Calculated properties

tetragonal PtPb$_4$ (space group #125); PBEsol; unit-cell volume (Z = 2): 266.2 Å³
hexagonal LaCd$_3$ (space group #194); MACE-MPA-0 (machine-learned potential); unit-cell volume (Z = 2): 216.6 Å³
rhombohedral Ge$_3$TeSe$_2$ (space group #160); r²SCAN+D4; unit-cell volume (hexagonal axes): 920.5 Å³; number of atoms in the cell: 36; volume per atom: 25.57 Å³
tetragonal V$_4$GaSi (space group #123); PBEsol; unit-cell volume (6 atoms): 79.06 Å³
WN2 (space group P-6m2); SCAN; unit-cell volume: 28.51 Å³; number of atoms in the cell: 3
monoclinic MnTa$_2$Se$_6$ (space group #12); r²SCAN+rVV10; unit-cell volume: 395.1 Å³; number of atoms in the cell: 18
monoclinic NbV$_3$S$_8$ (space group #8); r2SCAN; unit-cell volume: 466.8 Å³; number of atoms in the cell: 24
triclinic GaPTe$_2$Se$_2$ (space group #1); WC (remark: doubtful: it relaxed to a cell whose proportions differ from the given one's by over 8%); unit-cell volume (6 atoms): 173.2 Å³; volume per atom: 28.86 Å³
orthorhombic MgLa$_2$ (space group #63); rev-vdW-DF2; unit-cell volume (12 atoms): 409.3 Å³
VMn2 (space group P63/mmc); SevenNet-l3i5 (machine-learned potential); unit-cell volume: 139.3 Å³; number of atoms in the cell: 12; volume per atom: 11.61 Å³
tetragonal PdIn$_2$Br$_4$Cl$_2$ (space group #139); LDA; unit-cell volume (Z = 2): 451.2 Å³; volume per atom: 25.07 Å³
Ce3Al (space group P63/mmc); HSE06; unit-cell volume (Z = 2): 241.4 Å³
orthorhombic Ti$_6$Pd$_5$Au (space group #65); r2SCAN; unit-cell volume: 375.6 Å³; number of formula units Z: 2; volume per atom: 15.65 Å³
orthorhombic S (elemental sulfur) (space group #67); rVV10 (remark: doubtful: it relaxed to a cell whose proportions differ from the given one's by over 8%); unit-cell volume (8 atoms): 196.3 Å³
orthorhombic Fe$_6$RuRh (space group #51); r2SCAN; unit-cell volume: 197.4 Å³; number of formula units Z: 2
tetragonal RbCdCl$_2$F (space group #123); r²SCAN+rVV10; unit-cell volume: 119.4 Å³; number of atoms in the cell: 5
Pb2SnSeTe2 (space group Imm2); PET-OMat-S (machine-learned potential); unit-cell volume: 394.9 Å³; number of formula units Z: 2; volume per atom: 32.91 Å³
K4Pa3NpO12 (space group Im-3m); r2SCAN; unit-cell volume (40 atoms): 652.8 Å³; volume per atom: 16.32 Å³
CsYHgSe3 (space group Cmcm); r²SCAN+rVV10; unit-cell volume: 740.9 Å³; number of formula units Z: 4
rhombohedral YAlO$_3$ (yttrium monoaluminate) (space group #167); r2SCAN; unit-cell volume (hexagonal axes, Z = 6): 302.6 Å³
tetragonal K$_2$MgSiS$_4$ (space group #121); PBEsol; unit-cell volume (16 atoms): 364.6 Å³
orthorhombic MoAg (space group #51); PET-OMAD-S (machine-learned potential); unit-cell volume: 63.09 Å³; number of atoms in the cell: 4
tetragonal CdAuSb (space group #129); LDA; unit-cell volume (Z = 2): 142.8 Å³; volume per atom: 23.80 Å³
CsCoMo2O8 (space group P-1); PBE+U; unit-cell volume (Z = 1): 231.8 Å³
cubic FePb$_2$TaO$_6$ (space group #225); PET-OMat-S (machine-learned potential); unit-cell volume: 506.4 Å³; number of formula units Z: 4
rhombohedral Ga$_4$SSe$_3$Te$_2$ (space group #160); r²SCAN+D3(BJ); unit-cell volume (hexagonal axes, 30 atoms): 688.7 Å³
β-indium monochloride; r²SCAN+rVV10; unit-cell volume: 254.6 Å³; number of atoms in the cell: 8
Cd2STe (space group P4/mmm); SevenNet-l3i5 (machine-learned potential); unit-cell volume (4 atoms): 99.96 Å³
ZrTiO4 (space group Pc); PBEsol; unit-cell volume (12 atoms): 129.7 Å³; volume per atom: 10.80 Å³
trigonal SrCaSeCl$_2$ (space group #156); r²SCAN+rVV10; unit-cell volume: 139.8 Å³; number of atoms in the cell: 5
WTaTiC3 (space group P-6); r2SCAN; unit-cell volume (6 atoms): 65.50 Å³; volume per atom: 10.92 Å³
monoclinic CsCuI$_2$ (space group #15); r²SCAN+rVV10; unit-cell volume (16 atoms): 615.2 Å³